Computed values

Within r2SCAN+U, Mg14ZnVO16 (Pmmm) is found to have a total magnetic moment per formula unit of 0.00 μB. Within DFT-r2SCAN, Pt19Ag6Au5B4 (P31m) is found to have a magnetic moment per formula unit of 0.00 μB.